r2SCAN+rVV10 predicts that a-In₂O₃-SnO₂ (molar ratio 51.5:48.5) (remark: a learned potential made the glass) has a vibrational contribution to the entropy at 300 K of 2.61 k_B per atom and a zero-point energy of 62.9 meV per atom.

r2SCAN+rVV10 predicts that a-In₂O₃–SnO₂–GeO₂ (38.9 mol% In₂O₃, 51.4 mol% SnO₂, 9.7 mol% GeO₂) (remark: a learned potential made the glass) has a vibrational contribution to the entropy at 300 K of 2.53 k_B per atom and a zero-point energy of 65.1 meV per atom.

r2SCAN+rVV10 predicts that a-Al₂O₃–HfO₂–La₂O₃ (34.6 mol% Al₂O₃, 52.9 mol% HfO₂, 12.5 mol% La₂O₃) (remark: a learned potential made the glass) has a vibrational contribution to the entropy at 300 K of 2.20 k_B per atom and a zero-point energy of 75.2 meV per atom.

r2SCAN+rVV10 gives a-Ge₅₀Si₁₄Te₁₅Se₂₁ (at.%) (remark: a learned potential made the glass) a vibrational contribution to the entropy at 300 K of 4.44 k_B per atom and a zero-point energy of 31.5 meV per atom.

r2SCAN+rVV10 predicts that amorphous Ti30Ga29Ge21Si20 oxide (remark: a learned potential made the glass) has a vibrational contribution to the entropy at 300 K of 2.13 k_B per atom and a zero-point energy of 81.4 meV per atom.

r2SCAN+rVV10 predicts that non-crystalline Si0.57Zr0.22Mg0.21O1.659N0.087 (remark: a learned potential made the glass) has a vibrational contribution to the entropy at 300 K of 1.85 k_B per atom and a zero-point energy of 91.1 meV per atom.

r²SCAN gives Ti₇₀B₃₀ amorphous alloy (remark: a learned potential made the glass) a vibrational contribution to the entropy at 300 K of 2.68 k_B per atom and a zero-point energy of 56.6 meV per atom.

r2SCAN+rVV10 gives a-Si₀.₆₆Al₀.₃₄O₁.₀₁N₀.₅₅ (remark: a learned potential made the glass) a vibrational contribution to the entropy at 300 K of 1.48 k_B per atom and a zero-point energy of 103 meV per atom.

r2SCAN+rVV10 predicts that a-Bi₂O₃–TiO₂–TeO₂ (20.5 mol% Bi₂O₃, 8.4 mol% TiO₂, 71.1 mol% TeO₂) (remark: a learned potential made the glass) has a vibrational contribution to the entropy at 300 K of 3.13 k_B per atom and a zero-point energy of 58.1 meV per atom.

r2SCAN+rVV10 predicts that a-HfO₂–Ta₂O₅–SiO₂ (73.7 mol% HfO₂, 11.7 mol% Ta₂O₅, 14.5 mol% SiO₂) (remark: a learned potential made the glass) has a vibrational contribution to the entropy at 300 K of 2.36 k_B per atom and a zero-point energy of 73.3 meV per atom.

r2SCAN+rVV10 predicts that a-Al₂O₃–TiO₂ (65.3 mol% Al₂O₃, 34.7 mol% TiO₂) (remark: a learned potential made the glass) has a vibrational contribution to the entropy at 300 K of 1.65 k_B per atom and a zero-point energy of 87.7 meV per atom.

r2SCAN+rVV10 predicts that a-ZrO₂–TiO₂–La₂O₃ (52.9 mol% ZrO₂, 41.3 mol% TiO₂, 5.8 mol% La₂O₃) (remark: a learned potential made the glass) has a vibrational contribution to the entropy at 300 K of 2.25 k_B per atom and a zero-point energy of 69.5 meV per atom.